First-principles data

When N on Ge's site in diamond-cubic Ge (Fd-3m) is calculated with HSE06, the (+/0) thermodynamic transition level above the valence band edge is 0.31 eV, the (+/0) thermodynamic transition level below the conduction band edge is 0.44 eV, the (0/-) thermodynamic transition level above the valence band edge is 0.38 eV and the (0/-) thermodynamic transition level below the conduction band edge is 0.37 eV. When AlGaN₂ (100) (Pmc2₁) [wurtzite (11-20)] on top of ZnSnF₆ (011̄2) (R3̄) is calculated with r2SCAN+rVV10 with HSE06 band edges, the valence-band edge of AlGaN₂ above that of ZnSnF₆ is 2.58 eV and the conduction-band edge of AlGaN₂ above that of ZnSnF₆ is 0.643 eV. When vanadium at the lithium position in InLiK₂As₂ (Cmce) is calculated with r2SCAN+rVV10 with HSE06 band edges, the emission FWHM at 300 K for electron capture in charge state +2 is 0.27 eV. When MoWTeSe₃ (P6̄m2) is calculated with r2SCAN+rVV10 (remark: without LO-TO splitting), the highest optical phonon frequency at Γ is 349 cm^-1.